Compound	Space group	Case	Method	Remark	Result
TiCu₆Zn	C2/m	-	r²SCAN	-	plasma frequency 3.98 eV; rms Fermi velocity 4.64 ×10⁵ m/s; resistivity times mean free path 15.6 ×10⁻¹⁶ Ω m²; lowest plasma frequency 2.86 eV; highest plasma frequency 4.93 eV; resistivity times mean free path along best axis 9.77 ×10⁻¹⁶ Ω m²
Am₂Se₂S	Cmcm	-	r²SCAN+rVV10	-	nearest neighbours (Am–S) 2.69 Å; nearest neighbours (Am–Se) 2.88 Å
GaAsSe glass (atomic ratio Ga:As:Se = 20:44:36)	-	-	r²SCAN+rVV10	a learned potential made the glass; its conductivities tend to be high	Cahill-Pohl minimum thermal conductivity at 300 K 0.36 W/(m K); Cahill-Pohl minimum thermal conductivity at high temperature 0.37 W/(m K); longitudinal speed of sound 2.80 km/s; transverse speed of sound 1.54 km/s
ZrPd₄Al₃	R3̄m	Hf replacing Zr (HfZr), 1 in 4	HSE06	-	density of states within about 0.4 eV of the Fermi level 0.376 states/eV per atom